Calculated properties

Ho3Pt4Al4 (Immm) by r²SCAN+rVV10 -> unit cell volume (Z = 2) 407.0 Å³
orthorhombic Cu2 Te3 Zr1 (Imm2, No. 44) by PET-OMat-S (machine-learned potential) -> unit cell volume (12 atoms) 349.9 Å³, volume per atom 29.16 Å³
monoclinic As4 Ba3 Zn2 (C2/m, No. 12) by r²SCAN+rVV10 -> unit cell volume 497.5 Å³, number of formula units Z 2
trigonal Hf2 N4 V1 Zr1 (P3m1, No. 156) by r²SCAN+SOC -> unit cell volume (8 atoms) 87.82 Å³
TlIn5S6 (P21/m) by r²SCAN -> unit cell volume 617.0 Å³, number of formula units Z 2
SrCaIrAuIn4 (P1) by PET-OMat-S (machine-learned potential) -> unit cell volume 393.8 Å³, number of formula units Z 2
CdZn4S2Te3 (R3m) by r²SCAN+SOC -> unit cell volume (hexagonal axes) 782.0 Å³, number of formula units Z 3
tetragonal Nb2 Pt1 (I4/mcm, No. 140) by r²SCAN+SOC -> unit cell volume (Z = 4) 212.3 Å³, volume per atom 17.69 Å³
rhombohedral Ge1 Mg1 N2 (R-3m, No. 166) by TM -> unit cell volume (hexagonal axes) 113.1 Å³, number of formula units Z 3, volume per atom 9.422 Å³
tetragonal Si4 Sn1 (I-4m2, No. 119) by HSE06 -> unit cell volume 453.4 Å³, number of formula units Z 4, volume per atom 22.67 Å³
orthorhombic Hg1 Mg1 O4 Zn2 (Ima2, No. 46) by PBEsol -> unit cell volume (32 atoms) 439.0 Å³
BaSrCd4As4 (C2/m) by PBEsol -> unit cell volume 519.8 Å³, number of formula units Z 2
orthorhombic Cs1 Li2 Sb1 (Pmmn, No. 59) by PBEsol -> unit cell volume (Z = 2) 246.2 Å³, volume per atom 30.78 Å³
K2Li2HfS4 (C2/m) by r²SCAN -> unit cell volume (Z = 2) 384.2 Å³
cubic Os2 Pb1 Ti1 (Fm-3m, No. 225) by r²SCAN -> unit cell volume 259.9 Å³, number of formula units Z 4
hexagonal O1 Sr1 (P63/mmc, No. 194) by PBEsol -> unit cell volume (Z = 2) 79.38 Å³
tetragonal Bi1 Lu1 O4 (P4/nbm, No. 125) by r²SCAN+rVV10 -> unit cell volume (12 atoms) 149.8 Å³
monoclinic Cr1 Ir1 Si2 (P21/c, No. 14) by r²SCAN -> unit cell volume 216.6 Å³, number of formula units Z 4
hexagonal Mo1 S4 Ti1 (P-6m2, No. 187) by GFN1-xTB (tight binding) (remark: doubtful: it relaxed to a cell whose proportions differ from the given one's by over 8%) -> unit cell volume (Z = 1) 105.7 Å³
monoclinic Bi1 F5 Sn1 (P21, No. 4) by r²SCAN+rVV10 -> unit cell volume (14 atoms) 216.0 Å³
monoclinic C1 O5 Sc5 (C2/m, No. 12) by MACE-MPA-0 (machine-learned potential) -> unit cell volume (22 atoms) 269.5 Å³, volume per atom 12.25 Å³
delafossite AgRhO2 by PBEsol -> unit cell volume (hexagonal axes) 150.7 Å³, number of formula units Z 3
tetragonal Co2 Cu1 Ni1 Zr8 (P422, No. 89) by EAM (force field) -> unit cell volume 216.6 Å³, number of atoms in the cell 12
orthorhombic Bi1 F2 N1 O1 Po1 (Pmm2, No. 25) by r²SCAN -> unit cell volume (6 atoms) 90.24 Å³, volume per atom 15.04 Å³